DFT results

Crystal, Symmetry, Functional, Result
CoMn5, #65, r2SCAN, S_vib(50 K) 12.0 J/(mol K); S_vib(100 K) 53.4 J/(mol K); S_vib(200 K) 132.0 J/(mol K); S_vib(298 K) 186.0 J/(mol K); S_vib(600 K) 287.4 J/(mol K); S_vib(1000 K) 363.0 J/(mol K)
AuNiTi, #107, r2SCAN, convex hull distance ΔE_hull 10 meV atom⁻¹; cohesion energy 4.72 eV per atom; density of states at the Fermi energy 0.41 per eV per atom; band value of the electronic specific heat coefficient 2.88 mJ/(mol K²); crystal density 11.62 g/cm^3; formation energy E_f calculated with spin–orbit coupling (SOC) -0.492 eV per atom